Simulation summary

According to HSE06 hybrid DFT, monoclinic ErAuO3 in P2_1/m (remark: 4f levels left out) has a calculated minimum direct energy gap of 2.72 eV, a calculated band gap in the presence of spin-orbit coupling of 2.68 eV and a calculated lowest direct bandgap including spin-orbit interaction of 2.78 eV.
According to r2SCAN+rVV10, Li2HfSe3 in C2/m has a calculated minimum direct energy gap of 1.63 eV.
According to HSE06 hybrid DFT, cubic Na4Al3Ge3O12Cl in P-43n has a calculated minimum direct energy gap of 6.00 eV and a calculated band gap in the presence of spin-orbit coupling of 6.00 eV.
According to HSE06 hybrid DFT, Na2ZrSe3 in C2/m has a calculated minimum direct energy gap of 2.32 eV, a calculated band gap in the presence of spin-orbit coupling of 2.01 eV, a ρ of 4.30 g/cc and an energy above the convex hull of competing phases of -90 meV/atom.
According to HSE06 hybrid DFT, monoclinic NaCaBe2(BO3)2F in Cc has a calculated minimum direct energy gap of 7.31 eV and a calculated band gap in the presence of spin-orbit coupling of 7.02 eV.
At the HSE06 hybrid DFT level, cubic Cs2UBr6 in Fm-3m shows a calculated minimum direct energy gap of 3.10 eV.
Measurements on ZnO (P63mc) find a band gap of 3.37 eV (300 K) and a band gap of 3.2 eV (bulk). According to HSE06 hybrid DFT, SOD-ZnO has a calculated minimum direct energy gap of 2.70 eV and a calculated band gap in the presence of spin-orbit coupling of 2.68 eV.
At the HSE06 hybrid DFT level, orthorhombic CuAuS in Cmme shows a calculated minimum direct energy gap of 2.75 eV, a ρ of 7.14 g/cc and an energy above the convex hull of competing phases of 5 meV/atom.
At the r2SCAN+rVV10 level, triclinic C12H33F12N6NaO12Si2 in P-1 shows a calculated minimum direct energy gap of 4.89 eV.
At the HSE06 hybrid DFT level, orthorhombic Cu2VO5 in Pnnm shows a calculated minimum direct energy gap of 2.00 eV, a ρ of 4.00 g/cc and an energy above the convex hull of competing phases of 123 meV/atom.
At the r2SCAN meta-GGA level, cubanite (CuFe2S3) shows a calculated minimum direct energy gap of 0.83 eV.
According to HSE06 hybrid DFT, KAgHgBr6 in P1 has a calculated minimum direct energy gap of 2.65 eV, a calculated band gap in the presence of spin-orbit coupling of 2.52 eV and a calculated lowest direct bandgap including spin-orbit interaction of 2.57 eV.
At the HSE06 hybrid DFT level, triclinic AgHg2InBr4 in P1 shows a calculated minimum direct energy gap of 1.51 eV, a calculated band gap in the presence of spin-orbit coupling of 1.42 eV and a calculated lowest direct bandgap including spin-orbit interaction of 1.46 eV.
At the HSE06 hybrid DFT level, cubic ZrTe3O8 in Ia-3 shows a calculated minimum direct energy gap of 5.17 eV, a ρ of 5.30 g/cc and an energy above the convex hull of competing phases of -16 meV/atom.
At the HSE06 hybrid DFT level, orthorhombic CsAmI3 in Cmcm shows a calculated minimum direct energy gap of 2.10 eV.
According to HSE06 hybrid DFT, monoclinic Tl3La2PuTe6 in C2/m has a calculated minimum direct energy gap of 1.42 eV.
At the r2SCAN meta-GGA level, tetragonal HfZrSi2O8 in I-4m2 shows a calculated minimum direct energy gap of 5.66 eV and a calculated band gap in the presence of spin-orbit coupling of 5.33 eV.
According to GW (G0W0 from r2SCAN), CaMgSiO4 olivine has a calculated minimum direct energy gap of 8.02 eV, a spectral weight of the quasiparticle peak at the VBM of 0.80 and a QP weight at the CBM of 0.87.
At the HSE06 hybrid DFT level, monoclinic Na2MoS4 in P2_1/m shows a calculated minimum direct energy gap of 2.06 eV and a calculated band gap in the presence of spin-orbit coupling of 1.95 eV.
At the GW (G0W0 from r2SCAN) level, Al2BiAs in I-42d shows a calculated minimum direct energy gap of 1.63 eV, a spectral weight of the quasiparticle peak at the VBM of 0.78, a QP weight at the CBM of 0.78, a calculated band gap in the presence of spin-orbit coupling of 1.33 eV and a calculated lowest direct bandgap including spin-orbit interaction of 1.33 eV.
According to GW (G0W0 from r2SCAN), orthorhombic BeGeAsP in I2_12_12_1 has a calculated minimum direct energy gap of 1.94 eV, a spectral weight of the quasiparticle peak at the VBM of 0.78, a QP weight at the CBM of 0.79, a calculated band gap in the presence of spin-orbit coupling of 1.56 eV and a calculated lowest direct bandgap including spin-orbit interaction of 1.88 eV.
At the HSE06 hybrid DFT level, hexagonal Co3TiO8 in P6_3mc shows a calculated minimum direct energy gap of 2.57 eV.
At the HSE06 hybrid DFT level, YAgScGaO5 in P31m shows a calculated minimum direct energy gap of 3.77 eV.
According to HSE06 hybrid DFT, orthorhombic Cs2AuCl in Cmcm has a calculated minimum direct energy gap of 0.88 eV, a calculated band gap in the presence of spin-orbit coupling of 0.89 eV and a calculated lowest direct bandgap including spin-orbit interaction of 0.89 eV.